{"compound": "RuIr2Sn7", "space_group": "Fmm2", "system": "119Sn Mössbauer spectrum", "method": "DFT-r2SCAN", "mean isomer shift δ with respect to CaSnO3 or SnO2 [mm/s]": 1.94}
{"compound": "Sr2Mg3InSn4", "space_group": "P-4m2", "system": "119Sn Mössbauer spectrum", "method": "DFT-r2SCAN", "mean isomer shift δ with respect to CaSnO3 or SnO2 [mm/s]": 2.05}